compound & space group & theory & result \\
\hline
trigonal PbMg₂Cl₆ & P3̄1m & PET-OMAD-S (machine-learned potential) & unit cell volume 222.4 Å³; number of atoms in the cell 9; volume per atom 24.71 Å³ \\
TiNbMnRu & Cmm2 & r2SCAN & unit cell volume 114.8 Å³; number of formula units Z 2 \\
orthorhombic In₃Ga₂N₃Sb₂ & Imm2 & r2SCAN & unit cell volume 400.2 Å³; number of atoms in the cell 20 \\
orthorhombic AgSbSe₂ & Pnma & r2SCAN+rVV10 & unit cell volume 423.7 Å³; number of atoms in the cell 16 \\